Pa2AsON [P3m1, No. 156] / DFT (r2SCAN) / states at the Fermi level per eV per atom of its element (Pa 6d): 0.092 / states at the Fermi level per eV per atom of its element (Pa 5f): 0.45 / states at the Fermi level per eV per atom of its element (As 4s): 0.00 / states at the Fermi level per eV per atom of its element (As 4p): 0.012 / states at the Fermi level per eV per atom of its element (O 2p): 0.008 / states at the Fermi level per eV per atom of its element (N 2p): 0.015
SrSb [P-62m, No. 189], at T = 300 K / r²SCAN+rVV10 / lattice thermal conductivity (a): 2.6 W/(m K) / lattice thermal conductivity (b): 2.6 W/(m K) / lattice thermal conductivity (c): 3.0 W/(m K)
TiTa2Mo3 [P4/mmm, No. 123] / DFT-PBEsol / theoretical band gap: 0.0 eV
wurtzite-stannite Cu2MgSiSe4 / r²SCAN+SOC / undoped conductivity over relaxation time (a, 900 K): 0.0018 ×10¹⁸ per Ω m s / undoped conductivity over relaxation time (b, 900 K): 0.0012 ×10¹⁸ per Ω m s / undoped conductivity over relaxation time (c, 900 K): 0.0015 ×10¹⁸ per Ω m s
LuGaO3 [Pm-3m, No. 221] / DFT-PBEsol / mean electron effective mass: 0.47 electron masses
CsAu2PSe4 [I222, No. 23], pressure: 1.5 GPa / hybrid DFT (HSE06) / theoretical smallest direct gap: 2.107 eV
ZnGe2I6 [P-3m1, No. 164], Ga dopant on a Ge site (Ga_Ge) / derived from HSE06, and from the study of a defect (r²SCAN+rVV10, against HSE06's band edges) / distance of the dopant's acceptor level from the nearer band edge: 1.03 eV
MnNi15Zn4 [P4/mmm, No. 123] / DFT (r2SCAN) / net magnetic moment: 0.5 μB per atom
MnIrPtAu [Pmmm, No. 47], fixed TiIrPtAu cell / DFT (r2SCAN) / lowest optical phonon at the zone centre (negative if imaginary): 82.19 cm⁻¹
ordered AgGaSe0.5S0.5Te [C2, No. 5] / DFT-PBEsol / hole mass (harmonic mean over directions): 0.213 m_e / shear modulus (Hill average): 17.17 GPa / Young's modulus (Hill average): 45.12 GPa / highest zone-centre vibration of the computed cell: 312.9 cm⁻¹ / energy of mixing from AgGaSeTe and AgGaSTe in the I212121 structure: -1.216 meV/atom / Poisson's ratio (Hill average): 0.314
cubic dititanium carbide / DFT (r2SCAN) / field gradient Vzz (Ti): -0.24 ×10²¹ V/m² / field gradient's asymmetry (Ti): 0.00 / quadrupole coupling size (Ti): 1.40 MHz / highest NQR line (Ti): 0.301 MHz / field gradient Vzz (C): -0.50 ×10²¹ V/m² / field gradient's asymmetry (C): 0.00
ZnMnGa4Se8 [P-4, No. 81], at T = 300 K / r²SCAN+rVV10 / frequency below which heat is carried (50%): 38 cm-1 / frequency below which heat is carried (90%): 71 cm-1